In experiments on the interface of GaN with SiO2, the valence band offset is 3.2 eV (GaN's edge is the higher, jet vapour deposited SiO2, F-N plot). At the r2SCAN with hybrid band edges level, amorphous SiO2 on GaN (remark: a learned potential made the glass) shows a valence-band edge of GaN above that of SiO2 of 2.93 eV.